Calculated properties

compound; symmetry; theory; result
Pb2PoTe; #123; r2SCAN+rVV10; cell volume V (4 atoms) 140.9 Å³
Pd3Pt5Ge4Si4; Cm; GGA-PBE; "unit cell volume 513.1 Å³; number of atoms in the cell 32"